DFT results

compound & space group & method & enthalpy of formation [eV/atom] \\
\hline
cubic Laves phase SrPd2 & Fd-3m & r²SCAN & -0.66 \\